Computed values

Compound; Symmetry; Case; Functional; Result
CaAu4Sn5; No. 71; -; r2SCAN; "mean Bader charge (Ca) 1.48 e; mean Bader charge (Au) -1.07 e; mean Bader charge (Sn) 0.56 e"
cubic KCdF3; No. 221; mobile electrons; HSE06+SOC; "Seebeck coefficient at 600 K (doping 1e+18 per cm³) -486 μV/K; Seebeck coefficient at 600 K (doping 1e+19 per cm³) -291 μV/K; Seebeck coefficient at 600 K (doping 1e+20 per cm³) -118 μV/K"